First-principles data

Q: What does r²SCAN+rVV10 give for C8H12CuN6O4 (P-1)?
A: The electron effective mass m* is 27.00 m_e.

Task: estimate the r²SCAN+D3(BJ) result for C6H4ClN3 (P-1) (at 0.5 gigapascals) (remark: doubtful).
Answer: hole conductivity effective mass (directional harmonic mean) 4.126 m_e

Task: estimate the r²SCAN+rVV10 result for ScIBr (P2_1/m).
Answer: E_hull 8 meV atom⁻¹, E_coh per atom 3.92 eV per atom, ρ 4.49 g/cc and formation energy with SOC -1.528 eV per atom

Task: estimate the r2SCAN meta-GGA result for Al4Se3S2 (C2/m).
Answer: DOS within ~0.2 eV of E_F 0.210 states/eV per atom

Task: estimate the r²SCAN+U + spin-orbit coupling result for NiO2 (R-3m) (remark: The undoped crystal's own electrons and holes change the coefficient by 10 μV/K or more up to 10¹⁸ per cm³ at 900 K, and the second set's often at heavier doping and lower temperature too. Those values hang on the gap, and on giving electrons and holes the same relaxation time. HSE06 gives these bands a gap of 2.56 eV).
Answer: number density of carriers of each sign without doping at 900 K 7.6e+16 cm^-3

Task: estimate the r2SCAN meta-GGA result for Sc2ZrOs3Si3 (Amm2).
Answer: volume 16 Å³/atom

Q: What does r2SCAN meta-GGA give for Y2CoAl8 (P4/mmm)?
A: The intensity reflection coefficient at 450 nm is 55 %, the intensity reflection coefficient at 550 nm is 56 %, the intensity reflection coefficient at 633 nm is 55 % and the intensity reflection coefficient at 650 nm is 54 %.

Task: estimate the r²SCAN+U result for Ca2MnO4 (Cmce).
Answer: m_h* along a 1.3 m_e, hole effective mass along [010] 2.8 m_e and hole effective mass along [001] 4.4 m_e

Task: estimate the r2SCAN meta-GGA result for Nb2Ru3Ga (Cmmm).
Answer: Nb 4d partial density of states at the Fermi level per eV per Nb atom 0.83, Ru 4d partial density of states at the Fermi level per eV per Ru atom 0.63, Ga 4s partial density of states at the Fermi level per eV per Ga atom 0.043 and Ga 4p partial density of states at the Fermi level per eV per Ga atom 0.050

Q: What does r2SCAN meta-GGA give for La2Pd4Al3Ge (P-4m2)?
A: The CIE 1976 lightness is 81, the CIELAB a* is -1, the CIE 1976 b* coordinate is 11 and the chroma (C*_ab) is 11.

Q: What does r2SCAN meta-GGA give for LiCrHfSe4 (P2/m)?
A: The effective electron mass in the b direction is 0.22 m_e, the electron effective mass along an axis tilted 2 degrees from [101] is 1.9 m_e and the electron effective mass along an axis tilted 2 degrees from [10−1] is 13 m_e.

Q: What does DFT (PBEsol) give for MgTl2SiTeSe3 (Cm)?
A: The onset of the high-absorption region (α ≥ 10/μm) is 2.057 eV, the reflectance at 589 nm is 36.48 %, the index of refraction n for 589 nm light is 3.977, the imaginary refractive index (589 nm) is 0.521, the index of refraction n for 193 nm light is 1.441 and the imaginary refractive index (193 nm) is 2.210.

Task: estimate the PET-OMat-S (machine-learned potential) result for Hf3S4Te2 (P-3m1) (remark: doubtful: it includes the strain energy of another functional's geometry).
Answer: E_f -1.3 eV per atom

Task: estimate the r²SCAN+U result for SrV2(P2O7)2 (P-1) (absolute temperature 600 K).
Answer: κ_L,a 1.9 W/mK, κ_lat (b axis) 1.9 W/mK and c-axis lattice thermal conductivity 1.5 W/mK

Task: estimate the r2SCAN meta-GGA result for Hf4Ni3Al16 (P4/mmm).
Answer: N(E_F) with SOC 0.38 per eV per atom and cohesion energy calculated with SO coupling 4.55 eV per atom

Task: estimate the r2SCAN meta-GGA result for FeCoNiAl (F-43m).
Answer: real part of the dielectric constant at a wavelength of 633 nm -1.8 and ε_2 at 633 nm 20